Calculated properties

DFT-r2SCAN run on SnIrLa2 [P2_1/m, #11] finished: EFG Vzz (Sn) = 19.8 ×10²¹ V/m², asymmetry parameter η of the Sn EFG tensor = 0.45
DFT-r2SCAN run on anglesite (lead sulphate) [Pnma, #62] (remark: has imaginary modes) finished: high-frequency relative permittivity = 3.52, index of refraction = 1.88, Δn = 0.019, reflectance in the transparent region below the gap = 0.093, αel = 8.71 Å³ per formula unit, highest polar LO phonon frequency = 1223 cm^-1 [lab value: refractive index 1.8823 (anglesite, at 589 nm, single value), size of the birefringence 0.017 (anglesite, single crystal, at 589 nm)]
r2SCAN+rVV10 run on dolomite calcium magnesium dicarbonate, (01-12) surface finished: surface energy σ = 0.89 J m-2
r2SCAN+U shifted to the HSE06 gap run on Cs2NaFeF6 [Fm-3m] finished: photon energy at which the direct absorption coefficient reaches 10 μm⁻¹ = 6.13 eV, α at 589 nm (direct transitions only) = 0.00 per μm, ideal PCE at 0.5 μm absorber thickness (direct transitions only) = 0.0 %
r2SCAN+rVV10 run on La2CaBaSe4 [P2/m, #10] finished: stiffness coefficient c46 = 21.3 GPa
DFT-r2SCAN run on Ba5SrAg4 [C2/m] finished: magnetic moment = 0.00 μ_B/atom
r2SCAN with HSE06 band edges run on VCa2O4Cl [Pbcm, #57], sulfur substituting for chlorine finished: zero-phonon line for hole capture in charge state -1 = 2.72 eV, lattice relaxation energy for hole capture by the -1 charge state = 0.92 eV, ⟨ħω⟩ (h⁺ capture, initial q = -1) = 38 meV, lower limit of the Huang-Rhys parameter for hole capture at q = -1 = 23.8, classical energy barrier for hole capture by multiphonon emission at charge -1 = 0.89 eV, peak photon energy emitted if hole capture by the -1 charge state is radiative = 1.81 eV
r2SCAN+rVV10 run on BiCa8Sb5 [I-4, #82] finished: Fermi-level density of states g(EF) in the presence of SOC = 0.49 per eV per atom
DFT-r2SCAN run on InHf4SiC2 [P-6m2, #187] finished: real part ε1 of the complex permittivity for 633 nm light = -1.9, ε2 at 633 nm = 20
HSE12 run on Sn4AgAuPd2 [P-3m1, #164], +0.5% uniaxial strain along [0001] finished: electronic DOS in a window of about ±0.2 eV centered on the Fermi energy = 0.275 states/eV per atom, total energy per atom referenced to zero strain = 0.185 meV atom⁻¹, σ_uniaxial (tensile > 0) = 0.606 GPa
DFT-r2SCAN run on Y5Si2Sb2 [Cmce] finished: D_calc = 5.26 g cm⁻³, decomposition energy (negative if stable) = -8 meV atom⁻¹, cohesive energy = 4.97 eV/atom, electronic density of states at the Fermi level N(EF) = 0.69 per eV per atom
DFT-r2SCAN run on AuNaRb2F6 [I4/m, #87] finished: closest Au–F contact distance = 1.94 Å, closest Na–F contact distance = 2.22 Å, closest Rb–F contact distance = 2.92 Å
r2SCAN+D3 run on amorphous Ge35S65 (remark: a learned potential made the glass) finished: energy of formation = -0.274 eV/atom
SCAN+rVV10 run on BaZrO3 [I4/mcm], Na substituting for Zr, 1 in 8 finished: calculated largest energy gap near the Fermi level = 3.614 eV, calculated electronic gap between occupied and empty levels = 0.000 eV [lab value: undoped BaZrO3 (cubic perovskite, Pm-3m): band gap 5.3 eV]
DFT-PBEsol run on Sc6Zr2HC6O [Fm-3m, #225] finished: rigidity modulus = 133 GPa, elastic modulus (E) = 321 GPa
r2SCAN+U run on ScCoSr3O6 [R-3c, #167] finished: root-mean-square displacement of oxygen along the c axis at 298 K = 0.070 Å, rms thermal displacement of O atoms normal to the c axis at 298 K = 0.077 Å